1. gold hafnium nitride (AuHfN) in No. 166: r2SCAN meta-GGA Au 5d orbital occupancy per atom 9.7, occupied Au 5d band center relative to the Fermi level -3.91 eV, Hf 5d orbital occupancy per atom 2.2, occupied Hf 5d band center relative to the Fermi level -4.11 eV, N 2p orbital occupancy per atom 4.1, occupied N 2p band center relative to the Fermi level -3.98 eV
2. CaMgF4 in Cmc21: r2SCAN meta-GGA F 2p orbital occupancy per atom 5.8, fluorine 2p band centre (filled states only, valence band top at zero) -1.27 eV
3. ScPdGa5 in P4/mmm: r2SCAN meta-GGA Ga 4p orbital occupancy per atom 2.0, occupied Ga 4p band center relative to the Fermi level -4.02 eV
4. C14H16O2Pd in C2221: r2SCAN+rVV10 Pd 4d orbital occupancy per atom 8.8, palladium 4d band centre (filled states only, valence band top at zero) -2.11 eV, H 1s orbital occupancy per atom 0.7, hydrogen 1s band centre (filled states only, valence band top at zero) -5.44 eV, C 2p orbital occupancy per atom 2.8, carbon 2p band centre (filled states only, valence band top at zero) -5.02 eV
5. actinium platinum aluminum silicide (AcPtAl4Si2) in No. 123: r2SCAN meta-GGA Al 3p orbital occupancy per atom 2.0, occupied Al 3p band center relative to the Fermi level -4.60 eV, Si 3p orbital occupancy per atom 2.9, occupied Si 3p band center relative to the Fermi level -4.17 eV
6. rubidium zinc tin selenide (Rb2ZnSnSe4) in No. 121: r2SCAN+rVV10 Sn 5p orbital occupancy per atom 2.1, Se 4p orbital occupancy per atom 4.9, selenium 4p band centre (filled states only, valence band top at zero) -1.57 eV
7. rubidium chromium fluoride (Rb2CrF5) in No. 62: r2SCAN+U Rb 4p orbital occupancy per atom 6.0, rubidium 4p band centre (filled states only, valence band top at zero) -8.69 eV, Cr 3d orbital occupancy per atom 3.9, chromium 3d band centre (filled states only, valence band top at zero) -1.96 eV, F 2p orbital occupancy per atom 5.7, fluorine 2p band centre (filled states only, valence band top at zero) -3.28 eV
8. calcium silver oxide (CaAgO2) in No. 12: r2SCAN meta-GGA Ag 4d orbital occupancy per atom 9.5, occupied Ag 4d band center relative to the Fermi level -4.04 eV, O 2p orbital occupancy per atom 5.2, occupied O 2p band center relative to the Fermi level -3.19 eV
9. hafnium nickel arsenide (HfNi5As) in No. 123: r2SCAN meta-GGA Hf 5d orbital occupancy per atom 3.2, occupied Hf 5d band center relative to the Fermi level -3.41 eV, Ni 3d orbital occupancy per atom 8.9, occupied Ni 3d band center relative to the Fermi level -2.37 eV, As 4s orbital occupancy per atom 1.6, occupied As 4s band center relative to the Fermi level -12.82 eV
10. NaLaMgPoO6 in P21/m: r2SCAN meta-GGA La 5d orbital occupancy per atom 1.1, lanthanum 5d band centre (filled states only, valence band top at zero) -2.23 eV, La 4f orbital occupancy per atom 0.2, lanthanum 4f band centre (filled states only, valence band top at zero) -1.40 eV, Po 6p orbital occupancy per atom 1.3, polonium 6p band centre (filled states only, valence band top at zero) -4.54 eV
11. strontium calcium nickel silicide (SrCaNiSi) in No. 160: r2SCAN+rVV10 Ni 3d orbital occupancy per atom 9.0, occupied Ni 3d band center relative to the Fermi level -1.86 eV, Si 3p orbital occupancy per atom 3.8, occupied Si 3p band center relative to the Fermi level -2.43 eV
12. calcium rhodium iridium antimonide (Ca2RhIrSb2) in No. 72: r2SCAN meta-GGA Rh 4d orbital occupancy per atom 8.6, occupied Rh 4d band center relative to the Fermi level -2.73 eV, Ir 5d orbital occupancy per atom 8.3, occupied Ir 5d band center relative to the Fermi level -3.05 eV, Sb 5s orbital occupancy per atom 1.7, occupied Sb 5s band center relative to the Fermi level -10.32 eV
13. spinel NiRh2S4: r2SCAN meta-GGA Ni 3d orbital occupancy per atom 8.7, occupied Ni 3d band center relative to the Fermi level -2.02 eV, Rh 4d orbital occupancy per atom 7.8, occupied Rh 4d band center relative to the Fermi level -2.98 eV, S 3p orbital occupancy per atom 4.4, occupied S 3p band center relative to the Fermi level -4.34 eV
14. yttrium copper platinum oxide (YCu3Pt4O12) in No. 204: r2SCAN+U O 2p orbital occupancy per atom 5.0, occupied O 2p band center relative to the Fermi level -5.26 eV
15. La-Ni-Al compound LaNiAl in No. 62: r2SCAN meta-GGA La 5d orbital occupancy per atom 2.4, occupied La 5d band center relative to the Fermi level -2.31 eV, La 4f orbital occupancy per atom 0.2, occupied La 4f band center relative to the Fermi level -1.64 eV, Ni 3d orbital occupancy per atom 8.9, occupied Ni 3d band center relative to the Fermi level -1.98 eV
16. Y5ZrZn4 in P4/mmm: r2SCAN meta-GGA Y 4d orbital occupancy per atom 2.4, occupied Y 4d band center relative to the Fermi level -1.59 eV, Zr 4d orbital occupancy per atom 3.1, occupied Zr 4d band center relative to the Fermi level -0.89 eV, Zn 3d orbital occupancy per atom 9.9, occupied Zn 3d band center relative to the Fermi level -7.20 eV
17. Co-Ni-Pt compound CoNiPt in No. 107: r2SCAN meta-GGA Co 3d orbital occupancy per atom 7.7, occupied Co 3d band center relative to the Fermi level -2.82 eV, Ni 3d orbital occupancy per atom 8.8, occupied Ni 3d band center relative to the Fermi level -2.17 eV, Pt 5d orbital occupancy per atom 9.0, occupied Pt 5d band center relative to the Fermi level -3.87 eV
18. As1 Cr1 Cu1 O6 in No. 102: r2SCAN+U Cu 3d orbital occupancy per atom 8.9, copper 3d band centre (filled states only, valence band top at zero) -5.31 eV, Cr 3d orbital occupancy per atom 3.9, chromium 3d band centre (filled states only, valence band top at zero) -3.40 eV, As 4s orbital occupancy per atom 0.6, arsenic 4s band centre (filled states only, valence band top at zero) -10.30 eV
19. NiPt2Sn8 in P-1: r2SCAN meta-GGA Sn 5p orbital occupancy per atom 2.4, occupied Sn 5p band center relative to the Fermi level -3.35 eV
20. Ac1 F2 O4 Tc1 in No. 1: r2SCAN meta-GGA Ac 6d orbital occupancy per atom 0.9, actinium 6d band centre (filled states only, valence band top at zero) -2.09 eV, Ac 5f orbital occupancy per atom 0.4, actinium 5f band centre (filled states only, valence band top at zero) -1.40 eV, Tc 4d orbital occupancy per atom 4.2, technetium 4d band centre (filled states only, valence band top at zero) -4.05 eV
21. In3 Se1 Te2 in No. 139: r2SCAN+rVV10 In 5s orbital occupancy per atom 1.4, occupied In 5s band center relative to the Fermi level -4.78 eV, In 5p orbital occupancy per atom 1.5, Te 5s orbital occupancy per atom 1.7, occupied Te 5s band center relative to the Fermi level -11.80 eV, Te 5p orbital occupancy per atom 4.2
22. Hf-Ga compound HfGa3 in No. 221: r2SCAN meta-GGA Hf 5d orbital occupancy per atom 3.3, occupied Hf 5d band center relative to the Fermi level -3.28 eV, Ga 4s orbital occupancy per atom 1.0, occupied Ga 4s band center relative to the Fermi level -6.94 eV, Ga 4p orbital occupancy per atom 2.0, occupied Ga 4p band center relative to the Fermi level -4.51 eV
23. EuHg in Pm-3m: r2SCAN meta-GGA Eu 5d orbital occupancy per atom 1.9, occupied Eu 5d band center relative to the Fermi level -2.09 eV, Eu 4f orbital occupancy per atom 6.9, occupied Eu 4f band center relative to the Fermi level -0.43 eV, Hg 5d orbital occupancy per atom 9.9, occupied Hg 5d band center relative to the Fermi level -7.57 eV
24. La2Ru2Ga2C in C2/m: r2SCAN meta-GGA Ga 4s orbital occupancy per atom 1.2, occupied Ga 4s band center relative to the Fermi level -6.36 eV, Ga 4p orbital occupancy per atom 2.1, occupied Ga 4p band center relative to the Fermi level -2.03 eV, C 2p orbital occupancy per atom 2.9, occupied C 2p band center relative to the Fermi level -4.08 eV
25. C8H4IMnO3 in No. 19: r2SCAN+rVV10 O 2p orbital occupancy per atom 4.4, oxygen 2p band centre (filled states only, valence band top at zero) -5.80 eV, I 5p orbital occupancy per atom 4.9, iodine 5p band centre (filled states only, valence band top at zero) -1.49 eV
26. Zr-Cu compound Zr3Cu2 in No. 123: r2SCAN meta-GGA Zr 4d orbital occupancy per atom 3.2, occupied Zr 4d band center relative to the Fermi level -1.77 eV, Cu 3d orbital occupancy per atom 9.6, occupied Cu 3d band center relative to the Fermi level -3.41 eV
27. thallium plutonium oxide (Tl4PuO5) in No. 87: r2SCAN+U Pu 5f orbital occupancy per atom 4.7, plutonium 5f band centre (filled states only, valence band top at zero) -2.26 eV, O 2p orbital occupancy per atom 4.6, oxygen 2p band centre (filled states only, valence band top at zero) -2.75 eV
28. zirconium cobalt germanide (Zr6CoGe2) in No. 189: r2SCAN meta-GGA Ge 4p orbital occupancy per atom 3.1, occupied Ge 4p band center relative to the Fermi level -2.60 eV
29. Ca2Pt4Zn3Ge in P-4m2: r2SCAN meta-GGA Pt 5d orbital occupancy per atom 9.3, occupied Pt 5d band center relative to the Fermi level -3.35 eV, Zn 3d orbital occupancy per atom 10, occupied Zn 3d band center relative to the Fermi level -7.30 eV, Ge 4s orbital occupancy per atom 1.6, occupied Ge 4s band center relative to the Fermi level -9.04 eV
30. sodium thallium indium iodide (NaTlIn2I4) in No. 10: r2SCAN+rVV10 Tl 6s orbital occupancy per atom 2.0, thallium 6s band centre (filled states only, valence band top at zero) -4.95 eV, Tl 6p orbital occupancy per atom 1.0, In 5s orbital occupancy per atom 2.0, indium 5s band centre (filled states only, valence band top at zero) -3.42 eV, In 5p orbital occupancy per atom 1.0
31. Al2 Co1 Cu1 Ir2 Zr2 in No. 115: r2SCAN meta-GGA Cu 3d orbital occupancy per atom 9.7, occupied Cu 3d band center relative to the Fermi level -3.46 eV, Al 3p orbital occupancy per atom 2.5, occupied Al 3p band center relative to the Fermi level -3.55 eV
32. Zn-In-Sn compound ZnIn6Sn in No. 12: r2SCAN meta-GGA Sn 5s orbital occupancy per atom 1.7, occupied Sn 5s band center relative to the Fermi level -6.46 eV, Sn 5p orbital occupancy per atom 2.5, occupied Sn 5p band center relative to the Fermi level -2.56 eV